Computed values

1. TaPtGa (space group F-43m), +1% uniaxial strain along [110]: PBEsol on HSE06 bands+SOC hole mobility at 300 K averaged over x, y and z 249.2 cm2/V·s, longitudinal hole mobility μ_h (along the stress, T = 300 K) 315.7 cm2/V·s, average μ_h normal to the stress axis at 300 K 215.9 cm2/V·s